{"compound": "Zr₂Rh₃Al", "space_group": "P6₃/mmc", "method": "r2SCAN meta-GGA", "R at λ = 450 nm [%]": 57, "R at λ = 550 nm [%]": 61, "R at λ = 633 nm [%]": 64, "R at λ = 650 nm [%]": 64}
{"compound": "Sc₅RhGa₄", "space_group": "P4/mmm", "method": "r2SCAN meta-GGA", "Sc-3d N(EF) per eV per Sc atom": 0.54, "Rh-4d N(EF) per eV per Rh atom": 0.66, "Ga-4s N(EF) per eV per Ga atom": 0.042, "Ga-4p N(EF) per eV per Ga atom": 0.17}
{"compound": "Ba2NiTe2F2", "space_group": "P-4m2", "method": "r2SCAN meta-GGA", "Ni–Te nearest-neighbor distance [Å]": 2.52, "Ba–F nearest-neighbor distance [Å]": 2.67}
{"compound": "Sc₉Al₃O₂", "space_group": "P3̄m1", "method": "r2SCAN meta-GGA", "proportion of the positive part of the thermal expansion coefficient α at room temperature cancelled by phonons with Grüneisen parameter γ < 0, from the r2SCAN functional [%]": 0.00, "orientationally averaged coefficient of linear thermal expansion αL at room temperature from fully quasiharmonic r²SCAN calculations [10⁻⁶/K]": 11.0}